Task: estimate the r2SCAN+rVV10 result for Cs6O2Te in P31m.
Answer: distance to the next valence band 0.00 eV

Task: estimate the r2SCAN+U result for trigonal UTlLiBr6 in P-31c, trigonal.
Answer: electron mass (in the ab plane) 14 m_e and electron mass (along c) 28 m_e

Q: What does HSE06 give for tetragonal GaInCu2S4 in I-4, tetragonal (uniaxial [110] strain of -0.75%)?
A: The lowest optical phonon at the zone centre (negative if imaginary) is 74.61 cm⁻¹.

Q: What does r²SCAN give for monoclinic ZnCuP2O7 in C2, monoclinic?
A: The theoretical band gap is 1.43 eV.